Computed values

1. Na5CoO2(CO3) (P2, no. 3): r²SCAN+U hole mass along the a-axis 7.0 m0
2. KAlSeS (C2, no. 5): PET-OMat-S (machine-learned potential) G_Hill 7.53 GPa, modulus of elasticity (Hill average) 19.18 GPa, highest zone-center phonon frequency of the computed cell 482.3 cm-1, enthalpy of mixing ΔH_mix from the C2/c end members KAlS2 and KAlSe2 4.037 meV/atom, Voigt-Reuss-Hill Poisson ratio ν_VRH 0.274, vL (polycrystal) 3.129 km/s
3. In0.5Al0.5As0.8125Sb0.1875/AlAs0.0625Sb0.9375 on GaSb(001): HSE06 + spin-orbit coupling conduction band discontinuity ΔEc (positive if higher in the second layer) 0.778 eV, valence band discontinuity ΔEv (positive if higher in the first layer) -0.171 eV, calculated bandgap of the first layer 0.895 eV, calculated bandgap of the second layer 1.502 eV
4. NaPuWO4(SeO4) (I-4, no. 82): r²SCAN+U magnetization 0.37 T
5. GaS/SnS2 heterobilayer: r²SCAN+rVV10 with HSE06 band edges conduction band discontinuity ΔEc (positive if higher in the top layer) 1.41 eV
6. AlN (aluminium nitride) (F-43m, no. 216): hybrid DFT (HSE06) ω_max(Γ) with LO-TO splitting 917 cm-1, longitudinal-optical (LO) phonon frequency at the Brillouin zone center 917 cm-1 [measured: zone-centre LO phonon = 902 cm⁻¹ (zincblende)]
7. PbAt4O12 (P-1): DFT (r2SCAN) Vzz at the Pb nucleus 21.3 ×10²¹ V/m², η of the EFG at Pb 0.93
8. NaLi2TlCl6 (R3): DFT (r2SCAN) E above hull 10 meV/atom, E_coh 3.00 eV per atom, crystal density 3.33 g/cm3, formation energy with SOC -1.582 eV per atom